First-principles data

PBEsol run on InGa3AlP5 (Cm) finished: volume of the conventional unit cell = 423.0 Å³, number of atoms in the cell = 20